Simulation summary

## tetragonal YCuOS [P4/nmm, no. 129], electrons in the conduction band
HSE06 + SOC results
highest power factor over relaxation time (300 K): 2.5 ×10¹⁰ W/(m K² s)
highest power factor over relaxation time (600 K): 7.4 ×10¹⁰ W/(m K² s)
highest power factor over relaxation time (900 K): 19 ×10¹⁰ W/(m K² s)